Computed values

Ti34N41 (Amm2) | r2SCAN | unit cell volume (Z = 2): 1620 Å³
Pt₂Pd₄B (Fddd, orthorhombic) | r2SCAN | unit cell volume: 792.4 Å³ | number of formula units Z: 8